Simulation summary

| crystal | space group | system | experimental value | theory | remark | result |
|---|---|---|---|---|---|---|
| Mn2GeSe4 olivine | - | - | Mn2GeSe4 (orthorhombic): density 5.062 g/cm³ (X-ray density from lattice parameters) | r2SCAN meta-GGA | - | distance to the convex hull 6 meV/atom; cohesive energy 3.59 eV/atom; density 5.04 g/cm³ |
| Co5Ge3 | C2/c | - | - | r2SCAN meta-GGA | - | average Bader volume per Co atom 11.0 Å3; average Bader volume per Ge atom 14.1 Å3 |
| Rb6HgF12 | R-3, #148 | - | - | r2SCAN meta-GGA | - | magnitude of the Hg spin magnetic moment with spin-orbit coupling 0.30 Bohr magnetons; net μ_spin (SOC) 2.03 μB per formula unit |
| Ti3CuAl3Ge2 | P-62m | - | - | r2SCAN meta-GGA | - | average Bader volume per Ti atom 11.4 Å3; average Bader volume per Cu atom 23.9 Å3; average Bader volume per Al atom 8.9 Å3; average Bader volume per Ge atom 26.0 Å3 |
| cubic perovskite thallium manganese chloride | - | - | - | r2SCAN+U+rVV10 | - | spacing between the uppermost valence band and the next one of like spin 0.00 eV |
| PtCuZn4 | C2/m | - | - | DFT (PBEsol) | - | volume 13.4 Å³/atom |
| L21 ScPd2Al | - | silicon incorporated on the aluminum sublattice, 1 in 8 | - | mBEEF | - | density of states within about 0.4 eV of the Fermi energy 0.456 states/eV per atom |
| Cs3PuF7 | Cm | - | - | r2SCAN meta-GGA | - | distance to the convex hull 0.0 meV/atom; cohesive energy 4.49 eV/atom; density 4.81 g/cm³; formation energy per atom including spin-orbit coupling -3.460 eV/atom |
| TiNbNi | Fddd, #70 | - | - | r2SCAN meta-GGA | - | μ_0M 0.053 T; Fermi-level spin polarization -15 % |
| KMgP3O9 | P-6c2 | C on O's site, site 12l at 0.07 0.41 0.12, in the growth that favours it most | - | r2SCAN with HSE06 band edges | - | defect formation energy E^f for a mid-gap Fermi level 4.78 eV |
| Sn2TeS3 | C2/m | Al on Sn's site, site 4i at 0.25 0 0.5 | - | r2SCAN+rVV10 with HSE06 band edges | - | (0/1−) acceptor level above the valence band 0.40 eV; (0/1−) acceptor level below the conduction band 0.66 eV |
| SrRhTeO6 | P-31c | (0001) surface, ending in half a plane of Sr over 3 O, from the bulk band edges | - | r2SCAN meta-GGA | - | valence band maximum below the vacuum level 3.50 eV |
| MnTi3Se6 | R-3, #148 | - | - | r2SCAN meta-GGA | - | shear modulus of elasticity 37 GPa; E 89 GPa |
| Hf3VMn8 | Cm, #8 | - | - | r2SCAN meta-GGA | - | μ_0M 0.28 T; Fermi-level spin polarization 24 % |
| Y4MgRh | F-43m, #216 | - | - | r2SCAN meta-GGA | metallic, and in good metals electrons carry most of the heat | bulk-to-shear modulus ratio 2.34; longitudinal elastic wave velocity (v_l) 4.18 km/s; transverse acoustic velocity 2.18 km/s; Debye velocity 2.44 km/s; characteristic Debye temperature Θ 241 K; minimal lattice thermal conductivity (k_min) 0.52 W/m-K |
| Mg2ZnMoN4 | I-42m | (110) surface, ending in half a plane of Mg over N, from the bulk band edges | - | HSE06 hybrid DFT | - | E_vac − E_CBM 3.43 eV |